crystal, space group, system, functional, remark, result
Hf5TiC5, C2/m, -, r2SCAN, -, states at the Fermi level per eV per atom of its element (Hf 5d) 0.42; states at the Fermi level per eV per atom of its element (Ti 3d) 0.25; states at the Fermi level per eV per atom of its element (C 2p) 0.14
Ba2SrCaCu, P4/mmm, -, r2SCAN, -, absorption of a small sphere in water (400 to 700 nm) 53 μm²/μm³; absorption of a small sphere in water (700 to 1350 nm) 7.0 μm²/μm³
IrSBr, Pmmn, -, r2SCAN+rVV10, -, hole density of states mass 0.43 m_e; effective density of valence states at 300 K 7e+18 per cm³; distance to the next valence band 0.78 eV
Ag2CuAsS4, I-4, -, r2SCAN, -, mean electron mass 0.13 m_e
Ni8CrNb15O48, P1, -, r2SCAN+U, -, bulk modulus 166 GPa
NaBaPdH3, P63/mmc, -, r2SCAN, -, static permittivity 14.2
Cu11Sb3, Amm2, -, r2SCAN, -, resistivity times mean free path along worst axis 24.3 ×10⁻¹⁶ Ω m²
Hf3Rh4Si4, Immm, -, r2SCAN, "metallic, and in good metals electrons carry most of the heat", bulk over shear modulus 2.11; longitudinal sound speed 5.68 km/s; transverse sound speed 3.06 km/s; mean sound speed 3.42 km/s; Debye temperature 409 K; minimum lattice thermal conductivity 1.1 W/(m K)
rocksalt ZrN, -, dilute Mg-on-Zr substitution, r2SCAN, with a chemical potential of -2.72 eV for the replaced atom, heat of solution from its element -1.53 eV
C20H16Br2CuN8S2, P-1, -, r2SCAN+rVV10, -, magnetisation 0.021 T
RbH2I3, P-1, -, r2SCAN+rVV10, -, volume 36.0 Å³/atom
Ti3SiC4, P-6m2, on the lattice of Ge3SiC4, PBEsol+DMFT, -, largest lasting moment of a d shell in the paramagnet 0.053 μB; largest instantaneous moment of a d shell 1.523 μB
TiMoGe4, Cmmm, -, r2SCAN, -, nearest neighbours (Ge–Ge) 2.69 Å; nearest neighbours (Ti–Ge) 2.71 Å; nearest neighbours (Mo–Ge) 2.72 Å
C12H26Cl2N2O4Pd, P-1, -, r2SCAN+rVV10, -, elastic constant (C24) -1.6 GPa; elastic constant (C25) 1.4 GPa; elastic constant (C26) 0.6 GPa; elastic constant (C34) -2.0 GPa; elastic constant (C35) -3.8 GPa; elastic constant (C36) -0.1 GPa
Cu3PSe4, I-42m, "Li on Cu's site, site 2a at 0 0 0, in the growth that favours it most", r2SCAN with HSE06 band edges, -, formation energy with Fermi level at valence band top (charge 0) 0.08 eV
La2Bi4O9, C2, valence-band holes, HSE06 + SOC, -, Seebeck coefficient at 900 K (doping 1e+18 per cm³) 714 μV/K; Seebeck coefficient at 900 K (doping 1e+19 per cm³) 515 μV/K; Seebeck coefficient at 900 K (doping 1e+20 per cm³) 316 μV/K; Seebeck coefficient at 900 K (doping 1e+21 per cm³) 110 μV/K
NbV3O10, Pm, -, SCAN+rVV10, -, hole mass (harmonic mean over directions) 2.498 m_e
Ba2GeSb4S10, P42/mbc, "Ge-on-Sb antisite, Wyck. 8h, x/a = 0.13, y/b = 0.41, z/c = 0", r2SCAN+rVV10 with HSE06 band edges, -, unpaired electrons (charge +1) 0.00; unpaired electrons (charge 0) 1; unpaired electrons (charge -1) 0.00
Ag3SbS4, Pmn21, -, r2SCAN + SOC, -, r2SCAN gap with the coupling 0.51 eV
Al(001) on top of rock salt-type LiF(110), -, -, r2SCAN+rVV10, -, spacing 2.34 Å
Zr5Sn2Si2, Cmce, -, r2SCAN, -, states at the Fermi level per eV per atom of its element (Zr 4d) 0.86; states at the Fermi level per eV per atom of its element (Sn 5s) 0.019; states at the Fermi level per eV per atom of its element (Sn 5p) 0.23; states at the Fermi level per eV per atom of its element (Si 3p) 0.087
ZnPdGaO4, C2/m, -, r2SCAN, -, mean phonon frequency (Zn) 177 cm-1; mean phonon frequency (Pd) 233 cm-1; mean phonon frequency (Ga) 221 cm-1; mean phonon frequency (O) 442 cm-1
monoclinic NbSe3(001)/orthorhombic Al2TiO5(010), -, -, r2SCAN+rVV10, -, shortest distance across 2.33 Å; interface dipole -0.267 eV
ZrSnO4, C2/c, -, r2SCAN+rVV10, doubtful: it includes the strain energy of another functional's geometry, energy of formation -2.89 eV/atom
CuCrTe4, P2/m, -, r2SCAN+rVV10, -, log moment slope with log volume 0.47; hydrostatic bulk modulus 35.8 GPa
LiHfCoSn, F-43m, -, r2SCAN shifted to the HSE06 gap, -, refractive index at long wavelengths 4.19; electronic permittivity 17.6; refractive index at 589 nm 6.50; onset of direct absorption at 1 per μm 2.16 eV; theoretical onset above band gap 0.55 eV; onset of direct absorption at 10 per μm 2.17 eV
Au3InSb, P3m1, -, r2SCAN, -, density of states within about 0.4 eV of the Fermi level 0.308 states/eV per atom
V4Mo3Ru, Pmmm, -, r2SCAN, -, plasma frequency 5.86 eV; rms Fermi velocity 6.06 ×10⁵ m/s; resistivity times mean free path 9.60 ×10⁻¹⁶ Ω m²; lowest plasma frequency 5.36 eV; highest plasma frequency 6.22 eV; resistivity times mean free path along best axis 8.48 ×10⁻¹⁶ Ω m²
Y3Pd3Al2, P63/mcm, -, r2SCAN, -, colour CIELAB (L*) 78; colour CIELAB (a*) 0.00; colour CIELAB (b*) 10; colour CIELAB (C*) 10
V2RhPt3, Pmm2, -, r2SCAN, -, "electrons per atom (filled shells, V 3d) 3.8; band centre from the Fermi level (filled shells, V 3d) -2.01 eV; electrons per atom (filled shells, Rh 4d) 8.3; band centre from the Fermi level (filled shells, Rh 4d) -2.78 eV; electrons per atom (filled shells, Pt 5d) 8.9; band centre from the Fermi level (filled shells, Pt 5d) -3.85 eV"
GdY3(PO4)4, Cm, -, r2SCAN shifted to the HSE06 gap, -, onset of direct absorption at 1 per μm 8.05 eV; theoretical onset above band gap 0.23 eV; onset of direct absorption at 10 per μm 9.54 eV; direct absorption at 589 nm 0.00 per μm; efficiency of an ideal solar cell 0.5 μm thick by direct absorption 0.0 %
polar orthorhombic HfO2, -, "V_Hf-mediated Sr_Hf diffusion, 6- charge state", RPA+ on r2SCAN's orbitals, this method missed its lab check, migration barrier (along [0 0 1]) 2.95 eV